| Formula | Space group | System | Theory | Remark | Result |
|---|---|---|---|---|---|
| cubic strontium aluminum niobate (Sr2AlNbO6) | Fm-3m, no. 225 | - | SevenNet-0 (machine-learned potential) | - | lowest zone-centre optic mode frequency (negative when imaginary) -45.11 cm^-1 |
| tetragonal W3B2 | P4/mbm, no. 127 | - | r²SCAN | - | CIELAB lightness L* 84; a* value 2; CIELAB b* 8; C* 9 |
| hexagonal Ti4GaSiN2 | P-6m2, no. 187 | - | r²SCAN | - | interband imaginary permittivity ε″ at 3 eV 13; interband imaginary permittivity ε″ at 5 eV 11 |
| orthorhombic Ca2Pd2Cu | Fdd2, no. 43 | - | r²SCAN | - | interband imaginary permittivity ε″ at 3 eV 8.3; interband imaginary permittivity ε″ at 5 eV 5.1 |
| monoclinic Bi7RuO8(NO3)8 | P2, no. 3 | - | r²SCAN+rVV10 | - | mass density 6.30 g/cc; atomisation energy per atom 3.95 eV/atom |
| cubic Fr2InGaCl6 | Fm-3m, no. 225 | - | r²SCAN+rVV10 | - | EFG tensor eigenvalue Vzz for Fr 0.00 ×10²¹ V/m²; EFG tensor eigenvalue Vzz for In 0.00 ×10²¹ V/m²; EFG tensor eigenvalue Vzz for Ga 0.00 ×10²¹ V/m²; EFG tensor eigenvalue Vzz for Cl 12.8 ×10²¹ V/m²; electric field gradient asymmetry η at the chlorine nucleus 0.00; Cl NQCC (absolute value) 25.3 MHz |
| monoclinic KPbFe2Br8 | C2/m, no. 12 | - | HSE06 | - | calculated minimum vertical gap between the valence and conduction bands 0.17 eV; calculated band-gap energy (incl. SOC) 0.15 eV |
| orthorhombic BiScO4 | Cmmm, no. 65 | gadolinium at the bismuth position | r²SCAN with HSE06 band edges | - | zero-phonon line (ZPL) for electron capture at q = -1 0.97 eV; Franck–Condon shift for electron capture at charge -1 0.81 eV; average vibrational quantum for electron capture by a centre of charge -1 50 meV; lower limit on the Huang–Rhys factor for electron capture by a center of charge -1 16.1; classical electron capture barrier ΔEb (initial charge -1) 0.01 eV |
| trigonal silver hexacyanocobaltate (Ag3Co(CN)6) | P-31m, no. 162 | electron transport | r²SCAN+SOC | - | thermopower S with 1e+18 carriers/cm³ at 600 K -751 μV K⁻¹; thermopower S with 1e+19 carriers/cm³ at 600 K -552 μV K⁻¹; thermopower S with 1e+20 carriers/cm³ at 600 K -354 μV K⁻¹; thermopower S with 1e+21 carriers/cm³ at 600 K -162 μV K⁻¹ |
| I4/mmm Sr3Ti2O7(001) on C2/m Sc2Si2O7(110) | - | - | r²SCAN+rVV10 with HSE06 band edges | - | VBO (Sr3Ti2O7 relative to Sc2Si2O7) 0.99 eV; CBO (Sr3Ti2O7 relative to Sc2Si2O7) -1.94 eV |
| kurgantaite (SrCaB5O9Cl·H2O) | - | - | r²SCAN | - | maximum Pockels coefficient r_max 5.35 pm/V; max. electro-optic FOM (n³r) 24.8 pm/V; highest n³r normalized by the relative permittivity in the field direction 1.80 pm/V |
| Sc2ZnHfO6 | R3 | - | r²SCAN+D3(BJ) | without LO-TO splitting | top zone-centre optical mode 684 cm^-1 |